Calculated properties

Task: estimate the r2SCAN result for Sc8P3Te3Se [R-3m].
Answer: DOS(E_F) (with SOC) 0.46 per eV per atom

Task: estimate the r2SCAN result for SrMgAgAu [R3m].
Answer: DOS(E_F) (with SOC) 0.43 per eV per atom

Task: estimate the r2SCAN result for PdGeSb [P2_1/c].
Answer: DOS(E_F) (with SOC) 0.12 per eV per atom

Task: estimate the r2SCAN result for Rh5Ir [P4/mmm].
Answer: DOS(E_F) (with SOC) 1.18 per eV per atom and binding energy per atom relative to free atoms (SOC included) 5.46 eV/atom

Task: estimate the r2SCAN result for IrPdSi2 [Pmc21].
Answer: DOS(E_F) (with SOC) 0.20 per eV per atom

Q: What does r2SCAN give for LaHfPt [P4/nmm]?
A: The DOS(E_F) (with SOC) is 0.77 per eV per atom and the binding energy per atom relative to free atoms (SOC included) is 5.94 eV/atom.

Task: estimate the r2SCAN result for Ba2SrAu6 [P6/mmm].
Answer: DOS(E_F) (with SOC) 0.32 per eV per atom

Task: estimate the r2SCAN result for Mo2PtC [P-3m1].
Answer: DOS(E_F) (with SOC) 0.73 per eV per atom